DFT results

Task: estimate the r²SCAN result for Ti4AsTe5 (space group C2/m, No. 12).
Answer: mean Ti Bader volume 11.1 Å3, mean As Bader volume 25.4 Å3 and mean Te Bader volume 34.8 Å3

Task: estimate the GGA-PBEsol result for Mg2YPt2 (space group I4/mmm, No. 139).
Answer: average DOS within approximately ±0.2 eV of the Fermi level 0.492 states/eV per atom

Q: What does r²SCAN give for CaMg4Rh (space group Pmma, No. 51)?
A: The DOS at the Fermi level is 0.54 per eV per atom.

Q: What does r²SCAN+rVV10 give for K3Nb2AsSe11 (space group Cc)?
A: The calculated E_g is 1.42 eV.

Q: What does r²SCAN give for Cs2Ga2As2O7 (space group Imm2, No. 44)?
A: The energy above the hull (EAH) is 0.0 meV per atom, the E_coh is 4.36 eV/atom and the ρ_calc is 4.33 g/cm^3.

Q: What does r²SCAN give for LiSbTeO6 (space group P-31c, No. 163)?
A: The atomic volume is 12.2 Å³ per atom.

Task: estimate the r²SCAN result for Cu2MnCr3Se8 (space group R-3m, No. 166) (remark: metallic, and in good metals electrons carry most of the heat).
Answer: B/G ratio 2.58, longitudinal wave speed c_L 4.54 km/s, transverse elastic wave velocity v_t 2.30 km/s, mean sound speed 2.58 km/s, Debye temperature 282 K and minimal lattice thermal conductivity (k_min) 0.69 W/m·K

Task: estimate the r²SCAN result for Fe4CuZn5 (space group P4/mmm, No. 123).
Answer: number of electrons in occupied 3d states per Fe atom 6.9, DOS-weighted average of E − E_F over occupied Fe 3d states -2.65 eV, number of electrons in occupied 3d states per Cu atom 9.8, DOS-weighted average of E − E_F over occupied Cu 3d states -3.36 eV, number of electrons in occupied 3d states per Zn atom 10 and DOS-weighted average of E − E_F over occupied Zn 3d states -7.66 eV

Task: estimate the r²SCAN result for SrAu(SeO3)2 (space group C2/c, No. 15).
Answer: minimum Se–O interatomic distance 1.67 Å, minimum Au–O interatomic distance 2.14 Å and minimum Sr–O interatomic distance 2.60 Å

Q: What does r²SCAN+rVV10 give for Fm-3m TiN(100) on R-3m Bi2GeTe4(0001) (remark: this method failed a lab check: work of separation)?
A: The work of separation per unit area is 0.575 J/m2.

Q: What does r²SCAN shifted to the HSE06 gap give for Mg2B2O5 (space group P21/c)?
A: The direct absorption edge (α = 1 μm⁻¹) is 7.50 eV, the calculated absorption edge offset above E_g is 0.25 eV, the direct absorption edge (α = 10 μm⁻¹) is 8.80 eV, the direct optical absorption coefficient α at λ = 589 nm is 0.00 per μm and the ideal solar cell efficiency for a 0.5 μm thick absorber with direct absorption only is 0.0 %.

Q: What does r²SCAN + spin-orbit coupling give for BaSe2S (space group P-421m, No. 113) (remark: The undoped crystal's own electrons and holes change the coefficient by 10 μV/K or more up to 10¹⁸ per cm³ at 900 K, and the second set's often at heavier doping and lower temperature too. Those values hang on the gap, and on giving electrons and holes the same relaxation time. r2SCAN usually makes a gap too narrow. HSE06 gives these bands a gap of 1.86 eV)?
A: The undoped Seebeck coefficient α at 600 K (scattering rate ∝ DOS) is -994 μV K⁻¹ and the undoped Seebeck coefficient α at 900 K (scattering rate ∝ DOS) is -685 μV K⁻¹.

Q: What does HSE give for Mg2ZnIrO6 (space group R3, No. 146)?
A: The calculated direct band gap is 2.00 eV.

Q: What does r²SCAN give for TiW5Cr6 (space group Immm)?
A: The mean Ti Bader volume is 9.5 Å3, the mean W Bader volume is 17.2 Å3 and the mean Cr Bader volume is 11.4 Å3.

Q: What does r²SCAN+rVV10 give for Cs3PbBi2 (space group Ibam, No. 72)?
A: The ρλ along the worst axis is 480 ×10⁻¹⁶ Ω m².

Q: What does HSE06+D3(BJ) give for SnAsSe (space group Pnna, No. 52)?
A: The calculated E_g is 1.91 eV.